First-principles data

According to r2SCAN+rVV10, Ag2MgSnTe4 (I-42m) has a total spin moment of 0.00 μB/formula unit.
At the DFT-r2SCAN level, K3MoO5 (R-3m) shows a total magnetic moment per formula unit of 0.00 μB.